DFT results

r2SCAN+rVV10 gives Ca2As2Te (I4/mmm) an energy above the convex hull of 110 meV per atom, a cohesive energy Ec of 3.81 eV/atom, a D(EF) of 0.27 per eV per atom, a bare linear specific-heat coefficient γb of 3.20 mJ/(mol K²), a calculated density of 4.69 g cm⁻³ and a formation energy with SOC of -1.191 eV/atom. PBEsol+DMFT gives CoNi3Al3 (Imm2) an electronic specific heat coefficient of 27.188 mJ/(mol K²). r²SCAN gives Cu2GeSe2S (Imm2) an energy above the convex hull of 33 meV per atom, a cohesive energy Ec of 3.59 eV/atom, a D(EF) of 0.15 per eV per atom, a bare linear specific-heat coefficient γb of 2.10 mJ/(mol K²) and a calculated density of 5.27 g cm⁻³. r²SCAN gives La2Zn6Ge3 (P-62m) a heat capacity per unit mass at 300 K of 0.307 J g⁻¹ K⁻¹ and an electronic heat capacity of 1 J/(mol K). r²SCAN predicts that YAg2Al2 (I4/mmm) has an energy above the convex hull of 85 meV per atom, a cohesive energy Ec of 3.72 eV/atom, a D(EF) of 0.44 per eV per atom, a bare linear specific-heat coefficient γb of 5.20 mJ/(mol K²) and a calculated density of 5.96 g cm⁻³. r²SCAN gives Ta2FeGa3 (P63/mmc) an energy above the convex hull of 0.0 meV per atom, a cohesive energy Ec of 5.11 eV/atom, a D(EF) of 0.29 per eV per atom, a bare linear specific-heat coefficient γb of 4.14 mJ/(mol K²), a calculated density of 11.88 g cm⁻³ and a formation energy with SOC of -0.262 eV/atom. r2SCAN, harmonic predicts that YZn3Ga (I4mm) has a lattice vibrational entropy (r2SCAN, T = 298 K) of 185.0 J/(mol K), a maximum Γ-point phonon frequency ω_max (r²SCAN, no non-analytic term correction) of 245 1/cm, a frequency of the leading phonon instability in r²SCAN (negative, 0 if no mode is unstable) of 0 1/cm, a lowest zone-center optical phonon frequency from r2SCAN (imaginary modes shown as negative) of 74 1/cm, a first moment of the normalized r2SCAN phonon density of states of 143 1/cm and a zero-point energy (r2SCAN) of 26.6 meV per atom. PBEsol+DMFT predicts that Ni4In2SnSb (Pm) has an electronic specific heat coefficient of 9.520 mJ/(mol K²). r²SCAN predicts that CaMg10Ag2 (Fmmm) has an energy above the convex hull of 28 meV per atom, a cohesive energy Ec of 2.00 eV/atom, a D(EF) of 0.54 per eV per atom, a bare linear specific-heat coefficient γb of 16.5 mJ/(mol K²) and a calculated density of 2.82 g cm⁻³. r²SCAN predicts that BaMnIrAs2 (I-4m2) has an energy above the convex hull of 74 meV per atom, a cohesive energy Ec of 4.42 eV/atom, a D(EF) of 0.43 per eV per atom, a bare linear specific-heat coefficient γb of 5.10 mJ/(mol K²), a calculated density of 8.21 g cm⁻³ and a formation energy with SOC of -0.794 eV/atom. In the lab, La2Ni7 (Ce2Ni7 type, P63/mmc) shows a density of 8.345 g/cm³ (single crystal, 293 K, X-ray density, single-crystal X-ray diffraction). r²SCAN predicts that La2Ni7 (R-3m) has an energy above the convex hull of 0.0 meV per atom, a cohesive energy Ec of 4.75 eV/atom, a D(EF) of 0.66 per eV per atom, a bare linear specific-heat coefficient γb of 14.04 mJ/(mol K²) and a calculated density of 8.66 g cm⁻³. r²SCAN predicts that CsZn3F9 (P6/mmm) has an energy above the convex hull of 21 meV per atom, a cohesive energy Ec of 3.30 eV/atom, a D(EF) of 0.36 per eV per atom, a bare linear specific-heat coefficient γb of 11.2 mJ/(mol K²) and a calculated density of 4.53 g cm⁻³.